Computed values

optB86b-vdW predicts that Sn₃HfO₈ (I4̄2m, No. 121) has a unit cell volume of 274.4 Å³, a number of formula units Z of 2 and a volume per atom of 11.43 Å³.

DFT (PBEsol) predicts that KAlO2 (P63/mmc) has a unit cell volume (8 atoms) of 88.81 Å³.

r2SCAN meta-GGA predicts that MoNbC (Fdd2, No. 43) has a cell volume (Z = 16) of 630.7 Å³.

PET-OMAD-S (machine-learned potential) gives PtCs₂C₂ (P3̄m1, No. 164) a volume of the unit cell of 140.2 Å³ and a number of atoms in the cell of 5.

DFT-LDA predicts that SrMg (Cmmm) has a unit cell volume of 134.0 Å³, a number of atoms in the cell of 4 and a volume per atom of 33.50 Å³.

r2SCAN meta-GGA predicts that In₂HgSe₄ (P4̄2m, No. 111) has a unit-cell volume (Z = 1) of 205.7 Å³ and a volume per atom of 29.39 Å³.

vdW-DF3-opt2 gives α-PtTi a volume of the conventional unit cell of 61.40 Å³ and a number of atoms in the cell of 4.

DFT (PBE) gives Sn₂Ag₃Cd₃ (Pmm2, No. 25) a volume of the unit cell (8 atoms) of 177.1 Å³.

r2SCAN+rVV10 predicts that Cd₂BaF₆ (Immm, No. 71) has a conventional cell volume of 267.9 Å³, a number of atoms in the cell of 18 and a volume per atom of 14.89 Å³.

PET-OMat-S+D3(BJ) (machine-learned potential) predicts that BiAs₃S₂Te₄ (R3m, No. 160) has a conventional cell volume (hexagonal axes) of 778.1 Å³ and a number of formula units Z of 3.

r2SCAN+rVV10 predicts that Sc₃SbTe₂ (R3̄m, No. 166) has a unit-cell volume (hexagonal axes) of 455.4 Å³, a number of formula units Z of 3 and a volume per atom of 25.30 Å³.

SevenNet-0 (machine-learned potential) predicts that Fe2CoPt (P-6m2) has a unit cell volume (Z = 1) of 53.81 Å³ and a volume per atom of 13.45 Å³.

DFT (PBE) gives ordered HgSe₀.₅Te₀.₅ (R3m, No. 160) a volume of the conventional unit cell (hexagonal axes, 12 atoms) of 406.0 Å³.

DFT (PBE) gives CoMo₂ (Fm3̄m, No. 225) (remark: not the ground state) a unit-cell volume of 188.5 Å³ and a number of atoms in the cell of 12.

r2SCAN+rVV10 predicts that ZnSb2 (I4122) has a cell volume (12 atoms) of 327.1 Å³.

DFT-LDA gives SiC (P-6m2) a conventional cell volume (Z = 2) of 52.37 Å³.